Crystal; Symmetry; Case; Method; Remark; Result; experiment
monoclinic vanadium(IV) oxide; P2_1; -; r2SCAN+U; -; density 4.70 g/cm³; VO2 (P21/c): density 4.65 g/cm³
Bi4SeS5; Pm; -; revPBE+D3(BJ); doubtful: it includes the strain energy of another functional's geometry; energy of formation -0.51 eV/atom; -
SrMnTc2O6; Pmn21; -; r2SCAN+U; -; energy of formation -2.15 eV/atom; -
Ti2Mo3S10; P3m1; -; DFT (r2SCAN); -; "width of the hyperbolic range of photon energy 0.01 eV; chroma C* 11; lightness L* 65; redness a* 1; yellowness b* -11; share of sunlight that a flat surface absorbs 63 %"; -
orthorhombic InGaBAs3; Imm2; -; PET-OMat-S (machine-learned potential); -; lowest optical phonon at the zone centre (negative if imaginary) 57.92 cm⁻¹; -
tetragonal Mn5B2P; I4/mcm; double counting: fixed, kelvin: 600; PBEsol+DMFT at 600 K with a fixed double counting; -; magnetic ions' share of the states at the poorer edge of the gap by DMFT, taken as 0 if there is no gap or a wide band sets it 0.0 %; -
orthorhombic Y3Cu4Si4; Immm; -; DFT-PBE; -; energy of formation -0.65 eV/atom; -
hexagonal Rb2Se2; P-62m; -; r2SCAN+rVV10; -; "density 3.58 g/cm³; energy above competing phases 14 meV/atom; cohesive energy 2.87 eV/atom"; -